Calculations on AgInSe3Zn [Cm] with GW (G₀W₀@r2SCAN) yield a Z(VBM) of 0.75 and a Z_CBM of 0.78.